Computed values

[DFT (r2SCAN)] B5 Cu1 O10 Tb1 (space group Ibam), temperature: 600 K: median heat-carrier speed in the most thermally conductive direction = 2.9 km/s, median lifetime of heat-carrying phonons along the direction of highest thermal conductivity = 0.71 ps
[r2SCAN+rVV10] Cs1 Hf1 Na1 Se3 (space group Cmcm): average Bader volume per Cs atom = 41.1 Å³, average Bader volume per Na atom = 9.7 Å³, average Bader volume per Hf atom = 14.7 Å³, average Bader volume per Se atom = 41.7 Å³
[DFT (r2SCAN)] Sc4IrPd2Zn (space group R-3m): unscreened Drude plasma energy = 4.57 eV, minimum unscreened plasma energy over polarizations = 4.50 eV, lowest plasmon energy = 12.57 eV, −Re(ε)/Im(ε) at a wavelength of 633 nm = 0.20, solar-weighted absorptance of an optically thick sample = 41 %, T_vis of a 10 nm film = 43 %
[r2SCAN + spin-orbit coupling] Cu1 Ga1 Hg2 Se4 (space group I4̄2m), electrons in the conduction band (remark: The undoped crystal's own electrons and holes change the coefficient by 10 μV/K or more up to 10¹⁸ per cm³ at 300 K, up to 10¹⁹ at 600 K and up to 10¹⁹ at 900 K, and the second set's often at heavier doping and lower temperature too. Those values hang on the gap, and on giving electrons and holes the same relaxation time. r2SCAN can close a real gap): Seebeck coefficient (1e+18 cm⁻³ doping, 300 K) = -80 μV/K, Seebeck coefficient (1e+19 cm⁻³ doping, 300 K) = -47 μV/K